According to r²SCAN shifted to the HSE06 gap + spin-orbit coupling, Tl$_3$CsBr$_4$ (Cmmm) has a refractive index at long wavelengths of 2.06, an electronic permittivity of 4.22, a refractive index at 589 nm of 2.17, a birefringence at long wavelengths of 0.007, a birefringence at 589 nm of 0.008 and a Abbe number of 12. According to r²SCAN + spin-orbit coupling, hole-type charge carriers in TaInSr$_2$O$_6$ (I4/m) has a highest power factor over relaxation time (300 K) of 32 ×10¹⁰ W/(m K² s), a highest power factor over relaxation time (600 K) of 40 ×10¹⁰ W/(m K² s) and a highest power factor over relaxation time (900 K) of 44 ×10¹⁰ W/(m K² s). According to r²SCAN+rVV10, ThCsS$_2$F (P2$_1$/m) has an energy above hull of 37 meV/atom, a cohesive energy of 5.46 eV/atom, a density of 4.81 g/cm³ and a formation energy with spin-orbit coupling of -2.629 eV/atom. According to r2SCAN meta-GGA, PdBaO$_3$ (P6$_3$/mmc) has a mean electron mass of 1.06 electron masses. At the DFT (PBEsol) level, chalcopyrite ZnSiN$_2$ shows a bulk modulus of 212 GPa. At the r2SCAN meta-GGA level, Cu$_3$Co$_2$ (R-3m) shows a mean energy of a set of vacancies of 1.44 eV. According to r2SCAN meta-GGA, Mg3Ir2Ga9 (Immm) has an interband ε2 (0.5 eV) of 58, an interband ε2 (0.75 eV) of 43, an interband ε2 (1 eV) of 38, an interband ε2 (1.25 eV) of 26, an interband ε2 (1.5 eV) of 29 and an interband ε2 (2 eV) of 27. At the r2SCAN meta-GGA level, ordered Zr$_{0.25}$Ti$_{0.75}$N (I4/mmm) shows a lattice constant a of 4.343 Å and a lattice constant c of 8.664 Å.